Computed values

Calculations on rhombohedral NaTaW₂N₄ [R-3m] with r2SCAN+rVV10 yield a magnetic moment of 0.00 μB per atom.
Calculations on hexagonal ZrTiBSe [P-6m2] with MACE-MPA-0 (machine-learned potential) yield a bulk modulus of 145 GPa.
Calculations on the 2p3/2 core orbital of vanadium in α-Zn₂V₂O₇ with HSE06 yield a binding energy from the valence band top of 514.23 eV.
Calculations on RbPuGeTe3 [P21/m] with r2SCAN+rVV10 yield a nearest neighbours (Ge–Te) of 2.66 Å, a nearest neighbours (Pu–Te) of 3.11 Å and a nearest neighbours (Rb–Te) of 3.63 Å.
Calculations on orthorhombic Cs₂LiInBi₂ [Ibam] with r2SCAN+rVV10 yield a quadrupole coupling size (Li) of 0.055 MHz, a highest NQR line (Li) of 0.032 MHz, a field gradient Vzz (In) of 2.85 ×10²¹ V/m², a field gradient's asymmetry (In) of 0.13, a quadrupole coupling size (In) of 53.2 MHz and a highest NQR line (In) of 8.86 MHz.
Calculations on Ca2AuSn [P4/mmm] with r2SCAN yield an interband ε2 (0.5 eV) of 43, an interband ε2 (0.75 eV) of 27, an interband ε2 (1 eV) of 13, an interband ε2 (1.25 eV) of 13, an interband ε2 (1.5 eV) of 12 and an interband ε2 (2 eV) of 13.
With EAM (force field), we obtain for TiPtCu4 [F-43m] (+4.5% shear strain between [110] and [001]) a lowest optical phonon at the zone centre (negative if imaginary) of 31.61 cm⁻¹.
Calculations on hexagonal Hf₂ZnAl₃ [P6₃/mmc] with r2SCAN yield a colour CIELAB (L*) of 78, a colour CIELAB (a*) of 2, a colour CIELAB (b*) of 0.00 and a colour CIELAB (C*) of 2.
In experiments on bulk Nb3Au (A15, Pm-3n), the band gap is 0 eV (a metal, no gap). Calculations on tetragonal Nb₃Au(110) surface [P4/mmm] (t_film = 9.5 Å) with HSE06 yield a calculated band gap of 0.00 eV.
Calculations on C4H6PtS6 [P21/c] with r2SCAN+rVV10 yield a mean Bader charge (Pt) of 0.27 e, a mean Bader charge (C) of -0.29 e, a mean Bader charge (H) of 0.06 e and a mean Bader charge (S) of 0.09 e.
Calculations on monoclinic Ag₅BiSe₄ [C2/m] with r2SCAN (remark: elastically unstable) yield an elastic constant (C44) of 6.7 GPa, an elastic constant (C55) of 12.0 GPa, an elastic constant (C66) of -2.4 GPa, an elastic constant (C15) of -1.7 GPa, an elastic constant (C25) of -4.6 GPa and an elastic constant (C35) of -4.3 GPa.
With r2SCAN, we obtain for Pd3Zn2Al [P-3m1] a plasma frequency of 7.64 eV, a rms Fermi velocity of 9.40 ×10⁵ m/s, a resistivity times mean free path of 8.19 ×10⁻¹⁶ Ω m², a lowest plasma frequency of 7.44 eV, a highest plasma frequency of 7.73 eV and a resistivity times mean free path along best axis of 7.99 ×10⁻¹⁶ Ω m².